## RbMnSbCl$_{6}$ (space group No. 149)
r²SCAN+U+rVV10 results
mean Bader charge (Rb): 0.89 e
mean Bader charge (Mn): 1.46 e
mean Bader charge (Sb): 1.71 e
mean Bader charge (Cl): -0.68 e